Calculated properties

With DFT (r2SCAN), we obtain for As4AuCu3La2 (P-4m2) a La-5d N(EF) per eV per La atom of 0.12, a La-4f N(EF) per eV per La atom of 0.084, a Cu-3d N(EF) per eV per Cu atom of 0.054, an Au-5d N(EF) per eV per Au atom of 0.021, an As-4s N(EF) per eV per As atom of 0.014 and an As-4p N(EF) per eV per As atom of 0.17.
Calculations on Fe2GeHf (Fm-3m) with r²SCAN+rVV10 yield a net magnetization of 0.00 μ_B/atom.
Calculations on Pt3Rh5 (P4/mmm) with DFT (r2SCAN) yield an unscreened Drude plasma frequency ħω_p of 7.47 eV, an unscreened plasma energy (minimum over polarisation directions) of 6.85 eV, a plasmonic FOM (−Re ε/Im ε) at 633 nm of 1.0, a solar absorptance at zero transmittance of 17 %, a daylight transmission at 10 nm thickness of 12 % and a hyperbolic window width of 0.00 eV.
With DFT (r2SCAN), we obtain for CaRh9Y2 (R-3m) a plasma energy of 3.62 eV, a square root of the mean-square Fermi velocity of 2.97 ×10⁵ m/s, a product of electrical resistivity ρ and carrier mean free path λ of 12.3 ×10⁻¹⁶ Ω m², a minimum plasma frequency of 2.93 eV, a largest intraband plasma frequency of 3.92 eV and a resistivity scaling figure of merit ρλ for the best axis of 11.3 ×10⁻¹⁶ Ω m².
With r²SCAN+U+rVV10, we obtain for Br6CaCsTi (C2) a theoretical bandgap energy of 1.72 eV.
Calculations on ReB2-type ruthenium diboride (P63/mmc) with MGGAC yield an electronic density of states near the Fermi level (within about 0.2 eV) of 0.359 states/eV per atom.
With DFT (r2SCAN), we obtain for AgScY2 (Imm2) a L* value of 77, a CIELAB a* (+ red, − green) of -5, a CIELAB yellow-blue coordinate b* of 2 and a colour coordinate C* (CIELAB) of 5.
With MACE-MPA-0 (machine-learned potential), we obtain for Sc4Pt3Zn (P4/mmm) (remark: without LO-TO splitting) a highest optical phonon frequency at Γ of 237 cm-1.